Computed values

At the DFT-r2SCAN level, tetragonal C4 Hg1 Mn1 N4 Se4 (I4̄, no. 82) shows a formation enthalpy of 0.14 eV/atom.
According to DFT-r2SCAN, BaSrIr2 (Amm2) has an electronic density of states N(EF) with SO coupling of 0.44 per eV per atom.
At the DFT-r2SCAN level, α-copper(I) thiocyanate shows an E_coh of 4.67 eV/atom.
According to r²SCAN shifted to the HSE06 gap, monoclinic Ge1 O8 Sr1 V2 (C2/c, no. 15) has an optical absorption edge at 1 μm⁻¹ (direct transitions only) of 4.97 eV, a calculated absorption onset relative to the band gap of 0.23 eV, an optical absorption edge at 10 μm⁻¹ (direct transitions only) of 5.07 eV, a coefficient of direct absorption for 589 nm light of 0.00 per μm and an ideal solar cell efficiency for a 0.5 μm thick absorber with direct absorption only of 0.0 %.
According to r²SCAN+rVV10, orthorhombic C₅HF₄N (Pnma, no. 62) has an electron effective mass along the b axis of 2.1 m_0, an electron effective mass along a of 2.5 m_0 and an electron mass parallel to the c-axis of 5.7 m_0.
At the r²SCAN+rVV10 level, orthorhombic pyrophosphoryl fluoride (Pcca, no. 54) shows a volume per atom of 13.3 Å³/atom.
According to DFT (LDA), monoclinic ordered Al₀.₇₅Ga₀.₂₅P₀.₂₅As₀.₇₅ (Cm, no. 8) (remark: doubtful: it includes the strain energy of another functional's geometry) has a formation enthalpy of -0.47 eV/atom.
At the Eliashberg theory (on r²SCAN's linear response, with PBEsol's spin-orbit correction) level, tetragonal Al2 Au2 Sr1 (P4/nmm, no. 129) shows a Sommerfeld coefficient γ (r2SCAN, SOC-corrected where applicable) of 7.90 mJ/(mol K²), an anisotropic Eliashberg Tc (r2SCAN, with any spin-orbit correction) of 1.0 K, a λep of 0.54, an isotropic Eliashberg Tc of 0.9 K, an intrinsic London penetration depth from r²SCAN, with any correction for spin-orbit coupling of 53 nm and a ξ_clean (r²SCAN, incl. spin-orbit coupling correction, if any) of 606 nm.
According to DFT-r2SCAN, monoclinic Ca1 O6 Re1 Sr2 (P2₁/c, no. 14) has a PDOS(EF) of strontium 4d orbitals per eV per atom of Sr of 0.021, a PDOS(EF) of calcium 3d orbitals per eV per atom of Ca of 0.029, a PDOS(EF) of rhenium 5d orbitals per eV per atom of Re of 0.63 and a PDOS(EF) of oxygen 2p orbitals per eV per atom of O of 0.070.
According to DFT-HSE06, orthorhombic Cs1 La1 Nb2 O7 (Pmc2₁, no. 26) has a calculated minimum vertical gap between the valence and conduction bands of 3.71 eV and a calculated density of 5.50 g/cm3.
At the DFT-HSE06 level, rhombohedral ordered Hg₀.₄Mg₀.₆S₀.₂Se₀.₈ (R3m, no. 160) shows a formation enthalpy of -0.96 eV/atom.
At the r²SCAN+U shifted to the HSE06 gap level, monoclinic Co1 La4 O8 (C2/c, no. 15) shows an index of refraction at 7° to the a-axis for a wavelength of 589 nm of 2.32, a nb(589 nm) of 2.32 and a refractive index at 589 nm nearly normal to the ab plane of 2.40.
According to r²SCAN+DMFT at 600 K with J = 0.7 eV and a fixed double counting, paramagnetic, Cr3S4-type tricobalt tetraselenide (j: 0.7, double counting: fixed, bands: r2scan, kelvin: 600) has a DMFT-calculated electronic gap of the paramagnet of 0.0 eV, a largest long-time local moment (z component, paramagnetic DMFT) of 0.70 Bohr magnetons and a largest single-axis instantaneous local moment from dynamical mean-field theory of 1.45 Bohr magnetons.
At the AM05 level, AgCd2AlSe4 (P1) (P1 order with 58% unlike pairs) (remark: doubtful: it includes the strain energy of another functional's geometry) shows a relative energy vs. Cm ordering of -7.598 meV per atom.
At the DFT-HSE06 level, natisite-type lithium vanadyl silicate shows a calculated bandgap of 3.99 eV.
According to DFT-HSE06, monoclinic Cr1 P1 S3 Se1 (C2/m, no. 12) has a clamped-ion dielectric permittivity ε(∞) of 6.36, a refraction index of 2.52, a birefringence Δn of 0.682, a below-gap reflectance of 0.187 and an electronic polarizability of 19.6 Å³ per formula unit.
At the r²SCAN+rVV10 with HSE06 band edges level, Sb vacancy in Tl3SbS3 (R3m) (remark: further charges may be stable) shows a number of unpaired electrons per defect of charge +2 of 1, a number of unpaired electrons per defect of charge +1 of 0.00, a number of unpaired electrons per defect of charge -1 of 0.00 and a number of unpaired electrons per defect of charge -3 of 0.00.
At the DFT-r2SCAN level, cubic Cu4 Rh1 Zr1 (F4̄3m, no. 216) shows a single-crystal elastic constant C11 of 285 GPa, a single-crystal elastic constant C12 of 127 GPa and a single-crystal elastic constant C44 of 62.5 GPa.
At the DFT-r2SCAN level, tetragonal La2 Rh3 Sb4 Zn1 (P4̄m2, no. 115) shows an unscreened plasma frequency of 3.94 eV, an rms Fermi velocity ⟨v_F²⟩^(1/2) of 5.52 ×10⁵ m/s, a ρ0λ product of 18.8 ×10⁻¹⁶ Ω m², a ħω_p,min of 2.60 eV, an ωp,max of 4.46 eV and a ρλ product along the best axis of 15.2 ×10⁻¹⁶ Ω m².
According to DFT-r2SCAN, rhombohedral Cs1 N5 Sc2 Zr2 (R3̄m, no. 166) has a surface area fraction of the dominant form on the equilibrium crystal shape of 76 % and an elongation of the Wulff shape of 1.
According to r²SCAN+rVV10, cubic Ca(111) on top of orthorhombic ZrPtGe(001) has a W_sep of 2.74 J m⁻², a smallest cross-interface atomic separation of 2.90 Å and a contact potential across the interface of -1.38 eV.
According to DFT-r2SCAN, monoclinic Cl1 H2 O2 Tb1 (P2₁/m, no. 11) has a shear modulus of 26.3 GPa, a Young's modulus of 67.4 GPa, a Poisson coefficient of 0.28, a calculated density of 5.30 g/cm3, an inverse volume compressibility of 39.8 GPa and an elastic anisotropy index Aᵁ of 6.5.
At the DFT-r2SCAN level, orthorhombic Ga1 Y3 Zn3 (Imm2, no. 44) shows a mean net atomic charge of Y from Bader analysis of 1.49 e, a mean net atomic charge of Zn from Bader analysis of -1.14 e and a mean net atomic charge of Ga from Bader analysis of -1.05 e.
According to DFT-HSE06, tetragonal B4 N5 Sc1 (I4̄m2, no. 119) (on the lattice of AlB4N5) has a calculated bandgap of 1.22 eV.
According to r²SCAN+rVV10, tetragonal Sn(100) on top of orthorhombic ZrSi(010), coincidence cell 4 has a W_sep of 1.41 J m⁻², a smallest cross-interface atomic separation of 2.71 Å and a contact potential across the interface of -0.400 eV.
According to DFT-r2SCAN, orthorhombic Ca3 N3 Ta1 (Cmcm, no. 63) has a highest phonon frequency ω_max of 804 cm-1, a first moment of the normalized phonon density of states of 295 cm-1, a Debye temperature from the mean phonon frequency of 566 K, a maximum phonon gap width Δω_max of 140 cm-1, a zero-point vibrational energy of 54.9 meV per atom and a specific heat at constant volume at 298 K of 0.420 J g⁻¹ K⁻¹.
At the SevenNet-0 (machine-learned potential) level, Li2Ca2Br5Cl (P1) shows a formation enthalpy of -1.99 eV/atom.
At the DFT-r2SCAN level, tetragonal Cu4 Sb1 (I4/m, no. 87) shows an electronic DOS at the Fermi energy of 0.28 per eV per atom.
At the r²SCAN+rVV10 level, monoclinic Cs1 P1 Ra1 Se4 (P2₁/m, no. 11) shows an EFG tensor eigenvalue Vzz for P of 1.45 ×10²¹ V/m² and a phosphorus electric field gradient (EFG) asymmetry parameter of 0.11.
At the DFT-HSE06 level, tetragonal Ir2 Mo1 (I4₁/amd, no. 141) shows a calculated bandgap of 0.00 eV.
At the DFT-r2SCAN level, tetragonal Pd12 Sn3 Y1 (P4/mmm, no. 123) shows a volume per atom of 16.3 Å³/atom.
According to HSE06+D3(BJ), monoclinic C₂₈H₁₆S₂ (P2₁/c, no. 14) (remark: without LO-TO splitting) has a highest phonon wavenumber at q = 0 (without LO–TO splitting) of 3285 cm-1.